{"compound": "BaPdO3", "space_group": "P6_3mc", "system": "p-type carriers", "method": "r²SCAN+SOC", "Seebeck coefficient α for a doping density of 1e+18/cm³ at room temperature [uV/K]": 767, "Seebeck coefficient α for a doping density of 1e+19/cm³ at room temperature [uV/K]": 569, "Seebeck coefficient α for a doping density of 1e+20/cm³ at room temperature [uV/K]": 370, "Seebeck coefficient α for a doping density of 1e+21/cm³ at room temperature [uV/K]": 169}